GGA-PBEsol run on BiMg2PRb2 (space group P4mm, #99) (remark: without LO-TO splitting) finished: highest zone-center phonon frequency = 285 cm-1
EAM (force field) run on Au5Ta (space group C2/m, #12), at 12 GPa (remark: doubtful: it relaxed to a cell whose proportions differ from the given one's by over 8%; without LO-TO splitting) finished: highest zone-center phonon frequency = 150 cm-1